First-principles data

When KO₆U₂ [P4/nmm] is calculated with r²SCAN+U (remark: the magnetic order is undecided), the maximum local magnetic moment is 0.90 μ_B, the saturation magnetization is 0.08 T and the ferromagnetic stabilization energy relative to the lowest competing magnetic order is 0.0 meV per magnetic atom.
When the (001) surface plane of Cu₂Pt₁₃Zn₅ [P4/mmm] is calculated with r²SCAN, the surface energy σ is 1.88 J/m^2.